Calculations on CsH2As (C2) with GGA-PBEsol yield a unit-cell volume of 177.1 Å³ and a number of atoms in the cell of 8.
With GGA-PBEsol, we obtain for tetragonal SrC2 (I4/mmm) a unit-cell volume of 110.5 Å³ and a number of atoms in the cell of 6.